Calculated properties

With r2SCAN, we obtain for cubic TiMnCoRh in F-43m a ΔE_hull of 30 meV atom⁻¹, a crystal binding energy relative to isolated atoms of 5.06 eV/atom, a total density of states (TDOS) at EF of 0.39 per eV per atom, a band-structure Sommerfeld coefficient γ_band of 3.72 mJ/(mol K²) and a ρ_calc of 8.10 g/cm^3. With r2SCAN, we obtain for monoclinic NiSbTe in P21/c a ΔE_hull of 26 meV atom⁻¹, a crystal binding energy relative to isolated atoms of 3.37 eV/atom, a total density of states (TDOS) at EF of 0.56 per eV per atom, a band-structure Sommerfeld coefficient γ_band of 3.93 mJ/(mol K²), a ρ_calc of 7.74 g/cm^3 and a formation energy per atom including spin-orbit coupling of -0.204 eV/atom. Calculations on monoclinic CuAu2 in C2/m with r2SCAN yield a ΔE_hull of 17 meV atom⁻¹, a crystal binding energy relative to isolated atoms of 3.61 eV/atom, a total density of states (TDOS) at EF of 0.26 per eV per atom, a band-structure Sommerfeld coefficient γ_band of 1.86 mJ/(mol K²), a ρ_calc of 16.26 g/cm^3 and a formation energy per atom including spin-orbit coupling of -0.035 eV/atom. Calculations on tetragonal Y8Sc in I4/mmm with r2SCAN yield a ΔE_hull of 76 meV atom⁻¹, a crystal binding energy relative to isolated atoms of 4.03 eV/atom, a total density of states (TDOS) at EF of 1.06 per eV per atom, a band-structure Sommerfeld coefficient γ_band of 22.41 mJ/(mol K²) and a ρ_calc of 4.26 g/cm^3. Calculations on Hf3PTe3 in I4132 with r2SCAN yield a ΔE_hull of 0.0 meV atom⁻¹, a crystal binding energy relative to isolated atoms of 5.27 eV/atom, a total density of states (TDOS) at EF of 0.20 per eV per atom, a band-structure Sommerfeld coefficient γ_band of 3.22 mJ/(mol K²), a ρ_calc of 9.16 g/cm^3 and a formation energy per atom including spin-orbit coupling of -1.082 eV/atom. With r2SCAN, we obtain for orthorhombic Pt2CuGe in Fmmm a ΔE_hull of 78 meV atom⁻¹, a crystal binding energy relative to isolated atoms of 5.05 eV/atom, a total density of states (TDOS) at EF of 0.26 per eV per atom, a band-structure Sommerfeld coefficient γ_band of 2.48 mJ/(mol K²), a ρ_calc of 15.34 g/cm^3 and a formation energy per atom including spin-orbit coupling of -0.242 eV/atom. With r2SCAN, we obtain for Ir5CuGa4 in P4/mmm a ΔE_hull of 36 meV atom⁻¹, a crystal binding energy relative to isolated atoms of 5.43 eV/atom, a total density of states (TDOS) at EF of 0.26 per eV per atom, a band-structure Sommerfeld coefficient γ_band of 6.1 mJ/(mol K²), a ρ_calc of 15.88 g/cm^3 and a formation energy per atom including spin-orbit coupling of -0.320 eV/atom. With r2SCAN, we obtain for tetragonal MoFe2Ni in P4/mmm a ΔE_hull of 257 meV atom⁻¹, a crystal binding energy relative to isolated atoms of 4.71 eV/atom, a total density of states (TDOS) at EF of 0.62 per eV per atom, a band-structure Sommerfeld coefficient γ_band of 5.80 mJ/(mol K²) and a ρ_calc of 9.25 g/cm^3. With r2SCAN, we obtain for tetragonal LaY4Al in P4/mmm a ΔE_hull of 34 meV atom⁻¹, a crystal binding energy relative to isolated atoms of 4.14 eV/atom, a total density of states (TDOS) at EF of 0.69 per eV per atom, a band-structure Sommerfeld coefficient γ_band of 9.72 mJ/(mol K²) and a ρ_calc of 4.64 g/cm^3. Calculations on orthorhombic Mg3Cu5 in Cmmm with r2SCAN yield a ΔE_hull of 116 meV atom⁻¹, a crystal binding energy relative to isolated atoms of 3.08 eV/atom, a total density of states (TDOS) at EF of 0.30 per eV per atom, a band-structure Sommerfeld coefficient γ_band of 5.68 mJ/(mol K²) and a ρ_calc of 5.78 g/cm^3. With r2SCAN, we obtain for Mg2Rh3Ga in P-3m1 a ΔE_hull of 0.0 meV atom⁻¹, a crystal binding energy relative to isolated atoms of 4.41 eV/atom, a total density of states (TDOS) at EF of 0.35 per eV per atom, a band-structure Sommerfeld coefficient γ_band of 5.04 mJ/(mol K²) and a ρ_calc of 8.36 g/cm^3. Calculations on tetragonal Zr2CrPd9 in P4/mmm with r2SCAN yield a ΔE_hull of 0.0 meV atom⁻¹, a crystal binding energy relative to isolated atoms of 4.94 eV/atom, a total density of states (TDOS) at EF of 0.38 per eV per atom, a band-structure Sommerfeld coefficient γ_band of 10.7 mJ/(mol K²) and a ρ_calc of 10.54 g/cm^3. Calculations on Fe3(PO4)4 in P21/c with r²SCAN+U yield a ΔE_hull of 148 meV atom⁻¹, a total density of states (TDOS) at EF of 0.23 per eV per atom, a band-structure Sommerfeld coefficient γ_band of 12.7 mJ/(mol K²) and a ρ_calc of 3.21 g/cm^3. Calculations on orthorhombic Cu2AuGe in Pnma with r2SCAN yield a ΔE_hull of 104 meV atom⁻¹, a crystal binding energy relative to isolated atoms of 3.70 eV/atom, a total density of states (TDOS) at EF of 0.26 per eV per atom, a band-structure Sommerfeld coefficient γ_band of 2.48 mJ/(mol K²), a ρ_calc of 11.31 g/cm^3 and a formation energy per atom including spin-orbit coupling of 0.061 eV/atom. With r2SCAN, we obtain for TaNb2Mo in I4/mmm a ΔE_hull of 21 meV atom⁻¹, a crystal binding energy relative to isolated atoms of 6.69 eV/atom, a total density of states (TDOS) at EF of 1.07 per eV per atom, a band-structure Sommerfeld coefficient γ_band of 10.12 mJ/(mol K²), a ρ_calc of 11.09 g/cm^3 and a formation energy per atom including spin-orbit coupling of -0.083 eV/atom. With r2SCAN, we obtain for Mg4Pd2InGa in P-6m2 a ΔE_hull of 26 meV atom⁻¹, a crystal binding energy relative to isolated atoms of 3.00 eV/atom, a total density of states (TDOS) at EF of 0.31 per eV per atom, a band-structure Sommerfeld coefficient γ_band of 5.92 mJ/(mol K²) and a ρ_calc of 5.42 g/cm^3. Calculations on orthorhombic BaMg3 in Cmcm with r2SCAN yield a ΔE_hull of 71 meV atom⁻¹, a crystal binding energy relative to isolated atoms of 1.81 eV/atom, a total density of states (TDOS) at EF of 0.63 per eV per atom, a band-structure Sommerfeld coefficient γ_band of 5.96 mJ/(mol K²) and a ρ_calc of 2.68 g/cm^3. With r2SCAN, we obtain for orthorhombic Mg5RhPt6 in Immm a ΔE_hull of 40 meV atom⁻¹, a crystal binding energy relative to isolated atoms of 4.75 eV/atom, a total density of states (TDOS) at EF of 0.37 per eV per atom, a band-structure Sommerfeld coefficient γ_band of 10.6 mJ/(mol K²), a ρ_calc of 12.63 g/cm^3 and a formation energy per atom including spin-orbit coupling of -0.717 eV/atom. With r2SCAN, we obtain for B2 YCd in Pm-3m a ΔE_hull of 0.0 meV atom⁻¹, a crystal binding energy relative to isolated atoms of 2.99 eV/atom, a total density of states (TDOS) at EF of 0.82 per eV per atom, a band-structure Sommerfeld coefficient γ_band of 3.88 mJ/(mol K²) and a ρ_calc of 6.40 g/cm^3. With r2SCAN, we obtain for cubic CaPtSi in P213 a ΔE_hull of 0.0 meV atom⁻¹, a crystal binding energy relative to isolated atoms of 5.22 eV/atom, a total density of states (TDOS) at EF of 0.18 per eV per atom, a band-structure Sommerfeld coefficient γ_band of 1.26 mJ/(mol K²), a ρ_calc of 6.85 g/cm^3 and a formation energy per atom including spin-orbit coupling of -1.055 eV/atom. With r²SCAN+U+rVV10, we obtain for tetragonal K2NiBr5 in P4/mmm a ΔE_hull of 101 meV atom⁻¹, a total density of states (TDOS) at EF of 0.25 per eV per atom, a band-structure Sommerfeld coefficient γ_band of 4.80 mJ/(mol K²) and a ρ_calc of 3.61 g/cm^3. Calculations on GdMgIn in P-62m with r2SCAN yield a ΔE_hull of 0.0 meV atom⁻¹, a crystal binding energy relative to isolated atoms of 3.20 eV/atom, a total density of states (TDOS) at EF of 0.15 per eV per atom, a band-structure Sommerfeld coefficient γ_band of 1.02 mJ/(mol K²) and a ρ_calc of 6.32 g/cm^3. Calculations on orthorhombic Lu2OsB6 in Pbam with r2SCAN yield a ΔE_hull of 0.0 meV atom⁻¹, a crystal binding energy relative to isolated atoms of 6.77 eV/atom, a total density of states (TDOS) at EF of 0.07 per eV per atom, a band-structure Sommerfeld coefficient γ_band of 1.53 mJ/(mol K²), a ρ_calc of 10.97 g/cm^3 and a formation energy per atom including spin-orbit coupling of -0.773 eV/atom. Calculations on orthorhombic La3Mn2Sn7 in Cmmm with r2SCAN yield a ΔE_hull of 46 meV atom⁻¹, a crystal binding energy relative to isolated atoms of 3.96 eV/atom, a total density of states (TDOS) at EF of 0.43 per eV per atom, a band-structure Sommerfeld coefficient γ_band of 12.2 mJ/(mol K²), a ρ_calc of 7.08 g/cm^3 and a formation energy per atom including spin-orbit coupling of -0.539 eV/atom.